{"formula": "Fe7N2Ni", "sg": "Amm2", "xc": "r2SCAN", "net magnetic moment [μB per atom]": 1.98}
{"formula": "PtAu2CoSi4", "sg": "Pm", "xc": "PBEsol", "density [g/cm³]": 10.61, "mean distance to the nearest neighbour [Å]": 2.373, "lattice constant a [Å]": 5.585, "lattice constant b [Å]": 3.615, "lattice constant c [Å]": 5.898, "β of the conventional cell [°]": 91.25}
{"formula": "CaHBr", "sg": "P4/nmm", "case": "sheet, 1 layer", "xc": "r²SCAN+D3(BJ)", "cleavage energy [J/m²]": 0.29}
{"formula": "AgBiS2 (silver bismuth disulfide)", "sg": "Fd-3m", "xc": "r²SCAN+D4", "holes' least distance to the next band, among the states near their edge [eV]": 0.00, "hole mass in the lightest direction [mₑ]": 0.45, "hole mass in the heaviest direction [mₑ]": 0.45, "holes' distance to the next band at their edge [eV]": 0.00, "greatest mass of either carrier in any direction [mₑ]": 0.45}
{"formula": "NiRh", "sg": "I41/amd", "xc": "PBE", "density [g/cm³]": 10.52, "cohesive energy [eV/atom]": 5.19}
{"formula": "B2BeN2", "sg": "P3m1", "xc": "HSE06", "formation energy [eV per atom]": -0.63}
{"formula": "La2O2Sb", "sg": "Cmce", "xc": "PBE", "net magnetic moment [μB per atom]": 0.00}
{"formula": "rhombohedral perovskite potassium niobium oxide", "xc": "PBEsol", "static dielectric constant": 44.8, "experiment": "KNbO3 (perovskite, Amm2): static permittivity = 700 (298 K)"}
{"formula": "IrCuAl2", "sg": "P-6m2", "case": "on the lattice of AgCuAl2", "xc": "PBEsol", "lowest optical phonon at the zone centre (negative if imaginary) [cm⁻¹]": 63.20}
{"formula": "Al15Lu17O48", "sg": "R-3", "xc": "HSE06", "volume [Å³ per atom]": 11.5}
{"formula": "Ba5Hf5Ge2S19", "sg": "P21", "xc": "r²SCAN+rVV10", "static dielectric constant": 33.7}
{"formula": "Bi2Cu8S9", "sg": "R-3m", "xc": "r2SCAN", "density [g/cm³]": 5.62, "cohesive energy [eV/atom]": 3.56, "states at Fermi level [per eV per atom]": 0.525}
{"formula": "NaMn(OH)4", "sg": "P-1", "xc": "r²SCAN+rVV10", "density [g/cm³]": 2.72, "energy above competing phases [meV/atom]": 21, "cohesive energy [eV/atom]": 4.00}
{"formula": "Cu2La", "sg": "P6/mmm", "case": "lattice parameters set to LaGa2 values", "xc": "MS2", "density of states within about 0.2 eV of the Fermi level [states/eV per atom]": 0.720, "mean Fermi velocity [10⁵ m/s]": 4.478}
{"formula": "HfWCN", "sg": "P3m1", "xc": "PBE", "volume [Å³ per atom]": 11.3}
{"formula": "rock-salt caesium hydride", "sg": "Fm-3m", "xc": "HSE06@PBE", "computed smallest direct gap [eV]": 3.171, "experiment": "band gap = 4.4 eV (at zero pressure)"}